First-principles data

Task: estimate the r2SCAN+rVV10 result for orthorhombic Ba3Se2S (Immm).
Answer: unit cell volume 419.0 Å³ and number of formula units Z 2